| crystal | experiment | functional | onset of the high-absorption region (α ≥ 10/μm) [eV] | optical reflectivity at a wavelength of 589 nm [%] | n(589 nm) | imaginary part of the refractive index at 589 nm | n(193 nm) | imaginary part of the refractive index at 193 nm |
|---|---|---|---|---|---|---|---|---|
| CaIrO3-type magnesium metagermanate | MgGeO3 (phase not stated): refractive index = 1.741 (at 589 nm, least principal value) | DFT (r2SCAN) | 5.212 | 9.949 | 1.921 | 0.000 | 2.192 | 0.244 |